DFT results

## SrAu6Zn in P4/mmm
r2SCAN results
mean Bader charge (Sr): 1.47 e
mean Bader charge (Au): -0.35 e
mean Bader charge (Zn): 0.65 e

## HfSeS in P3m1, trigonal, at 600 K
r2SCAN+rVV10 results
frequency below which heat is carried (50%): 42 cm-1
frequency below which heat is carried (90%): 105 cm-1

## Fe14CoNi in Cmmm
r2SCAN results
resistivity times mean free path along worst axis: 11.3 ×10⁻¹⁶ Ω m²
spin polarisation of current: 65 %

## C14H13N5O2S in P-1, triclinic
r2SCAN+rVV10 results
mean Bader basin volume (C): 9.4 Å³
mean Bader basin volume (H): 6.4 Å³
mean Bader basin volume (O): 16.8 Å³
mean Bader basin volume (N): 12.3 Å³
mean Bader basin volume (S): 26.4 Å³

## VCr3Na4O8 in R-3m, rhombohedral
r2SCAN+U results
energy above hull: 5 meV/atom
density: 4.32 g/cm³

## Cr2O3 in R-3c, (0001) surface, ending in Cr over 3 O
r2SCAN+U results
filled surface states above valence top: 0.41 eV
empty surface states below conduction bottom: 0.75 eV
tensile surface stress averaged over directions: -1.0 N/m

## RuFeTiHf in P4mm, tetragonal
r2SCAN results
calculated band gap with spin-orbit coupling: 0.00 eV

## Ag4CuRh in Pmmm, orthorhombic
HSE06 results
calculated band gap: 0.00 eV

## RhLa2CaBa in P4/mmm, tetragonal
r2SCAN results
interband ε2 (3 eV): 8.8
interband ε2 (5 eV): 4.0

## Ta4Cu2O11 in P2/c, monoclinic
r2SCAN+U results
bulk modulus: 192 GPa

## K3BiTe3 in P213
r2SCAN+rVV10 results
shear modulus: 7.7 GPa
Young's modulus: 19.3 GPa
Poisson ratio: 0.26
density: 4.34 g/cm³
hydrostatic bulk modulus: 13.4 GPa
universal anisotropy index: 0.08

## Ti4GeC2As in P-6m2, hexagonal
r2SCAN results
electrons per atom (filled shells, C 2p): 3.4
band centre from the Fermi level (filled shells, C 2p): -3.51 eV
electrons per atom (filled shells, As 4s): 1.6
band centre from the Fermi level (filled shells, As 4s): -11.37 eV
electrons per atom (filled shells, As 4p): 3.7
band centre from the Fermi level (filled shells, As 4p): -3.54 eV

## KMnCmWO6 in P2_1, monoclinic
r2SCAN+U results
hole mass (along b): 2.0 m_e
hole mass (along a): 2.1 m_e

## Ga9Y2Ca in P4/mmm, tetragonal
r2SCAN results
nearest neighbours (Y–Ga): 3.00 Å
nearest neighbours (Ca–Ga): 3.01 Å
nearest neighbours (Ga–Ga): 3.01 Å

## Sn3Cd5Se8 in R-3m, rhombohedral, +1.5% biaxial strain in the (0001) plane
optPBE-vdW results
density of states within about 0.4 eV of the Fermi level: 0.161 states/eV per atom
energy relative to the unstrained cell: 2.645 meV/atom
mean in-plane stress, positive in tension: 1.191 GPa

## LaYO3(100) (Pnma) with a Li3NbO4(110) (I-43m) overlayer
r2SCAN+rVV10 with HSE06 band edges results
valence offset (film less substrate): -1.03 eV
conduction offset (film less substrate): -1.90 eV

## TaLaBa2O6 in P2_1/c, monoclinic, O vacancy defect (Vac_O), site 4e at 0.2 0.0 0.27
HSE06 results
remark: further charges may be stable
transition level above valence band (+2/+1): 3.58 eV
transition level below conduction band (+2/+1): 1.52 eV
transition level above valence band (+1/0): 4.40 eV
transition level below conduction band (+1/0): 0.69 eV

## PtMnGeO6 in P-31c, trigonal, at 300 K
r2SCAN+U results
median free path (heat carriers): 52 nm
median speed (heat carriers): 3.5 km/s
median lifetime (heat carriers): 14 ps

## ScCuPb in P63mc
HSE12 results
calculated band gap: 0.00 eV

## PdRb2F2Cl2 in Pmm2, orthorhombic
PET-MAD-S 1.6 (machine-learned potential) results
volume: 25.4 Å³ per atom

## (01-11)-oriented Yb2O2CN2 surface in P-3m1, trigonal, terminated by O over N
r2SCAN results
outer atoms move out from slab middle (O): -0.02 Å

## Ni3Si in I-4, neutral Ni vacancy
r2SCAN results
change of the net moment by a vacancy: 0.00 μB

## PtNi3 in R-3m, (11-20) surface, 7.8 Å film
BEEF-vdW results
calculated band gap: 0.00 eV

## C10H12N2NiO6S2 in P-1
r2SCAN+rVV10 results
hole mass (at 18° from the normal to the ab plane): 1.9 m_e
hole mass (at 18° from b): 4.5 m_e
hole mass (at 8° from the normal to the bc plane): 15 m_e